Calculations on Cs3In2H4 (C2/c) with r²SCAN+rVV10 yield a mean Bader basin volume (Cs) of 42.6 Å³, a mean Bader basin volume (In) of 42.8 Å³ and a mean Bader basin volume (H) of 14.1 Å³.
With r2SCAN, we obtain for trigonal Li24CuZn7P4 (P3m1, No. 156) a density of 2.71 g/cm³, an energy above competing phases of 26 meV/atom, a cohesive energy of 2.23 eV/atom and a states at Fermi level of 0.14 per eV per atom.
With r2SCAN, we obtain for tetragonal La2Ni3RhAs4 (P-4m2, No. 115) a log moment slope with log volume of 3.11 and a hydrostatic bulk modulus of 126 GPa.
With r2SCAN, we obtain for PtSc6N4 (I4/mmm) a volume of 14 Å³/atom.
Calculations on tetragonal Sc4Pt5In (P4/mmm, No. 123) with r2SCAN yield a plasma frequency of 5.93 eV, a rms Fermi velocity of 7.42 ×10⁵ m/s, a resistivity times mean free path of 10.6 ×10⁻¹⁶ Ω m², a lowest plasma frequency of 4.81 eV, a highest plasma frequency of 6.42 eV and a resistivity times mean free path along best axis of 9.22 ×10⁻¹⁶ Ω m².
With r²SCAN+rVV10, we obtain for trigonal ZrHf2SSe5 (P3m1, No. 156) (-1.5% uniaxial strain parallel to [11-20]) a lattice constant a of 3.740 Å, a lattice constant c of 18.48 Å, a density of 6.549 g/cm³, a mean distance to the nearest neighbour of 2.639 Å, a shortest distance from Se to its first shell of neighbours of 2.658 Å and a longest distance from Se to its first shell of neighbours of 2.704 Å.
Calculations on holes in triclinic AgBi3O2(PO4)2 (P1, No. 1) with r²SCAN with spin–orbit coupling yield a highest power factor over relaxation time (300 K) of 11 ×10¹⁰ W/(m K² s), a highest power factor over relaxation time (600 K) of 17 ×10¹⁰ W/(m K² s) and a highest power factor over relaxation time (900 K) of 17 ×10¹⁰ W/(m K² s).
Calculations on VCrGaN (P63mc) (double counting: following, bands: pbesol, kelvin: 600) with PBEsol+DMFT at 600 K yield a magnetic ions' share of the states at the poorer edge of the gap by DMFT, taken as 0 if there is no gap or a wide band sets it of 0.00 %.
With r²SCAN+rVV10 with HSE06 band edges, we obtain for P21/m TiS3(001) on I4/mmm CaO2(001) a valence offset (film less substrate) of 0.85 eV and a conduction offset (film less substrate) of -3.18 eV.
With r²SCAN with HSE06 band edges, we obtain for an Al vacancy in cubic TiFeRhAl (F-43m, No. 216) (growth conditions giving the lowest defect formation energy) (remark: further charges may be stable) a formation energy with Fermi level at valence band top (charge -3) of 5.18 eV.
Calculations on the gallium phosphate (0001)/potassium hexafluorosilicate (111) heterojunction with r²SCAN+rVV10 with HSE06 band edges yield a valence offset (film less substrate) of 2.08 eV and a conduction offset (film less substrate) of -1.41 eV.
Calculations on BiNb6S8 (P-3) with r2SCAN yield a sizes of spin moments (with spin-orbit coupling, Bi) of 0.00 μB.
With r2SCAN, we obtain for a vacancy of Hf next to interstitial H in HfZrO4 (Pc) (an ordered alloy) (remark: the host may rearrange around v_Hf–H_i(+1); the host may rearrange around v_Hf–H_i(0)) a transition level above valence band (+1/0) of 0.51 eV.
With r2SCAN, we obtain for monoclinic Ba3Ce2NpN6 (C2/m, No. 12) a magnetisation of 0.12 T and a spin polarisation at Fermi level of 65 %.
Calculations on rhombohedral BaPuO2 (R-3m, No. 166) with r²SCAN+U yield a sizes of spin moments (with spin-orbit coupling, Pu) of 4.30 μB.
Calculations on F vacancy in Rb2Bi2(SeO3)3F2 (Cm) (in the growth that favours it most) with r²SCAN with HSE06 band edges (remark: further charges may be stable) yield a formation energy with Fermi level at valence band top (charge +1) of -1.35 eV, a formation energy with Fermi level at valence band top (charge 0) of 1.66 eV and a formation energy with Fermi level at valence band top (charge -1) of 4.41 eV.
With r²SCAN with HSE06 band edges, we obtain for interstitial Ba in Ba2VN3 (Cmce) (remark: further charges may be stable) a unpaired electrons (charge +2) of 0.00 and a unpaired electrons (charge +1) of 1.
Calculations on trigonal Ba3Cu2Zn2P4 (P-3m1, No. 164) with r2SCAN yield a volume of 23 Å³/atom.
Calculations on tetragonal Ca2Ni3PtP4 (P-4m2, No. 115) with r2SCAN yield an energy of formation of -0.9 eV/atom.
With r2SCAN, we obtain for rhombohedral Ca2Pd7 (R-3m, No. 166) a states at the Fermi level of 0.77 per eV per atom.
Calculations on cubic Nb6RuIr (Pm-3, No. 200) with r2SCAN yield a shear modulus of 101 GPa, a Young's modulus of 264 GPa, a Poisson ratio of 0.31, a density of 10.4 g/cm³, a hydrostatic bulk modulus of 227 GPa and a universal anisotropy index of 0.58.
With r2SCAN, we obtain for monoclinic copper germanium sulphide a field gradient Vzz (Ge) of -7.62 ×10²¹ V/m², a field gradient's asymmetry (Ge) of 0.71, a quadrupole coupling size (Ge) of 36.1 MHz and a highest NQR line (Ge) of 5.76 MHz.
With HSE06, we obtain for a (110)-oriented cubic Sc4C3 surface (I-43d, No. 220) (outermost layer a half layer of C, subsurface C and Sc, from the bulk band edges) a surface ionization energy of 3.7 eV.
Calculations on F on the Te site in cadmium(II) telluride (CdTe) with r2SCAN yield a transition level above valence band (+1/-1) of 1.08 eV.